Calculated properties

At the HSE06 hybrid DFT level, neutral Hf_i in Hf3ZrO8 (space group P-42m, #111) (24 atoms per supercell) shows a greatest distance moved by any host atom of 0.193 Å. According to r2SCAN meta-GGA, a neutral C interstitial in CoPtNi3Al3 (space group Pm) (24-atom cell) has a greatest distance moved by any host atom of 0.373 Å. At the r2SCAN+rVV10 level, neutral B_i in NbCr2Se6 (space group C2/m, #12) (27 atoms per supercell) shows a greatest distance moved by any host atom of 0.427 Å. According to r2SCAN meta-GGA, neutral O_i in TaMo (space group P4/nmm, #129) (32 atoms per supercell) has a greatest distance moved by any host atom of 0.147 Å. According to DFT (PBEsol), neutral Sb_i in NaCl-type USb (32 atoms per supercell) has a greatest distance moved by any host atom of 0.229 Å. According to HSE06 hybrid DFT, neutral Cu_i in NaSrRhF6 (space group P312, #149) (27 atoms per supercell) has a greatest distance moved by any host atom of 1.118 Å. At the r2SCAN meta-GGA level, neutral H_i in In5NAs4 (space group I-4, #82) (30 atoms per supercell) shows a greatest distance moved by any host atom of 0.542 Å. According to r2SCAN meta-GGA, a neutral H interstitial in Rb3As2 (space group C2/c) (30-atom cell) has a greatest distance moved by any host atom of 0.099 Å. At the r2SCAN meta-GGA level, a neutral Li interstitial in Si5C3 (space group P3m1) (32-atom cell) shows a greatest distance moved by any host atom of 0.451 Å. According to r2SCAN meta-GGA, neutral Nb_i in NbNiSn (space group F-43m, #216) (24 atoms per supercell) has a greatest distance moved by any host atom of 0.131 Å.